| crystal | space group | theory | result |
|---|---|---|---|
| As5 In6 P1 | P3m1 | PET-OMat-S (machine-learned potential) | cell volume V (12 atoms) 349.5 Å³; volume per atom 29.12 Å³ |
| Ir1 P1 Te1 | P213 | SOGGA11 | cell volume (Z = 4) 220.2 Å³ |
| Al2 Pd8 Zr1 | Immm | DFT-r2SCAN | unit cell volume 340.8 Å³; number of atoms in the cell 22 |
| In2 Rh1 | Fm-3m | DFT-PBEsol | cell volume (12 atoms) 248.5 Å³ |
| As7 B55 Be1 Si7 | P1 | r2SCAN+rVV10 | unit cell volume (70 atoms) 684.6 Å³; volume per atom 9.780 Å³ |
| C1 N2 Sr1 | I4/mcm | HSEsol | cell volume 216.3 Å³; number of formula units Z 4; volume per atom 13.52 Å³ |
| Br6 Cu1 Tl1 Zn2 | C2/c | r2SCAN+rVV10 | conventional cell volume (40 atoms) 1233 Å³ |
| BaPb2SrO4 | Cmmm | DFT-HSE06 | unit cell volume 292.9 Å³; number of formula units Z 2; volume per atom 18.30 Å³ |
| Cd1 Cs2 Ge1 O2 S2 | C2 | MACE-MPA-0 (machine-learned potential) | unit-cell volume (16 atoms) 432.1 Å³ |
| Cu2 Ni1 | P-3m1 | DFT-r2SCAN | unit cell volume 33.12 Å³; number of formula units Z 1 |
| Ag3B6O10I | R3m | DFT-r2SCAN | cell volume (hexagonal axes) 726.6 Å³; number of formula units Z 3 |
| In1 Ir2 Pb1 | P4/mmm | vdW-DF-cx | unit cell volume (Z = 1) 71.81 Å³ |
| B1 C4 Li1 N4 | P-43m | DFT-r2SCAN | unit cell volume 165.5 Å³; number of formula units Z 1; volume per atom 16.55 Å³ |
| Nb1 Rb3 Se4 | I-43m | r2SCAN-L | conventional cell volume 569.2 Å³; number of atoms in the cell 16 |
| CuCoNi2 | F-43m | DFT-PBEsol | conventional cell volume (16 atoms) 172.0 Å³; volume per atom 10.75 Å³ |
| ZrWO5 | I4mm | DFT-PBE | unit-cell volume (Z = 2) 279.0 Å³; volume per atom 19.93 Å³ |
| Cd2Zn2S3Te | R3m | DFT-r2SCAN | unit cell volume (hexagonal axes) 587.5 Å³; number of formula units Z 3; volume per atom 24.48 Å³ |
| Ba1 Pb3 Pd1 | I4mm | DFT-r2SCAN | conventional cell volume 300.4 Å³; number of atoms in the cell 10 |
| Ge2 Si1 Sn1 | R3m | MACE-MPA-0 (machine-learned potential) | conventional cell volume (hexagonal axes) 303.1 Å³; number of formula units Z 3; volume per atom 25.26 Å³ |
| Ag3ScCl6 | R-3 | MACE-MPA-0 (machine-learned potential) | volume of the unit cell (hexagonal axes, Z = 3) 744.3 Å³ |
| Pb3Cd3S2Se4 | P4mm | PET-OMat-S (machine-learned potential) | volume of the conventional unit cell 314.4 Å³; number of atoms in the cell 12 |
| Sc2 Se3 | Fddd | PET-MAD-S 1.6 (machine-learned potential) | volume of the conventional unit cell 1935 Å³; number of atoms in the cell 80 |
| Al2 S4 Sr1 | I422 | DFT-r2SCAN | conventional cell volume 330.9 Å³; number of atoms in the cell 14; volume per atom 23.63 Å³ |
| Al2 Cu1 Pt1 Ru2 | Cmmm | BLYP | volume of the conventional unit cell 172.1 Å³; number of atoms in the cell 12 |